Calculated properties

crystal & space group & functional & result \\
\hline
C$_8$H$_7$KS$_2$ & P2$_1$/c, monoclinic & r2SCAN+rVV10 & band centre from the valence band top (filled shells, S 3p) -1.79 eV \\
Rb$_3$Tl$_3$PuBr$_8$ & R$\bar{3}$m, rhombohedral & r2SCAN+U & band centre from the valence band top (filled shells, Pu 6d) -5.22 eV; electrons per atom (filled shells, Pu 5f) 6.0; band centre from the valence band top (filled shells, Pu 5f) -0.33 eV; electrons per atom (filled shells, Br 4p) 5.5; band centre from the valence band top (filled shells, Br 4p) -4.86 eV \\
RbMg2In2Cl7 & C2/m & r2SCAN+rVV10 & band centre from the valence band top (filled shells, Cl 3p) -2.51 eV \\
La$_2$CuInSe$_5$ & Pnma, orthorhombic & r2SCAN & band centre from the valence band top (filled shells, In 5s) -6.00 eV; electrons per atom (filled shells, In 5p) 1.6; electrons per atom (filled shells, Se 4p) 4.6; band centre from the valence band top (filled shells, Se 4p) -2.64 eV \\